Task: estimate the HSE06 result for VAsO4 in Cmcm.
Answer: total spin moment 0.00 μB per formula unit